With DFT-PBEsol, we obtain for Ge9C in R3m (uniaxial strain ∥ [0001]: +1.6%) a DOS near EF (about ±0.2 eV) of 0.089 states/eV per atom, a strain energy of 2.617 meV per atom and a uniaxial stress (tension positive) of 2.484 GPa.

With DFT-r2SCAN, we obtain for RbAsIF3 in P-1 an E above hull of 0.0 meV per atom, an atomisation energy per atom of 3.38 eV/atom, a density ρ of 3.85 g/cm3 and a formation energy per atom including spin-orbit coupling of -2.125 eV/atom.

Calculations on SnHgSe2 in Pmmn with rVV10 (remark: without LO-TO splitting) yield a highest optical phonon frequency at Γ of 164 cm⁻¹.

With r2SCAN+rVV10, we obtain for Cs3AcBi2Se6 in C2/m a CBM effective mass of 0.70 m₀.

With r2SCAN+U, we obtain for CoGa(BO3)2 in R-3 a cobalt phonon band centre of 343 cm⁻¹, a gallium phonon band centre of 228 cm⁻¹, a boron phonon band centre of 903 cm⁻¹ and an oxygen phonon band centre of 575 cm⁻¹.

Calculations on MgV2O2F8 in C2/m with r2SCAN+rVV10 yield a K0 of 26 GPa.

Calculations on Cu2Ge(PO4)2(OH)2·4H2O in P21/c with DFT-r2SCAN yield an upper limit of the phonon spectrum of 3773 cm⁻¹, a highest long-wavelength LO phonon frequency ωLO of 3773 cm⁻¹, an average phonon wavenumber of 881 cm⁻¹, a Debye temperature from the first moment of the phonon density of states of 1691 K, a largest phonon band gap of 1553 cm⁻¹ and a ZPVE of 163.9 meV per atom.

Calculations on UCoSn5 in P4/mmm with DFT-r2SCAN yield a DOS near EF (about ±0.2 eV) of 0.730 states/eV per atom, a spin polarization near EF of 40.25 % and a maximum site-projected spin moment of 2.489 Bohr magnetons.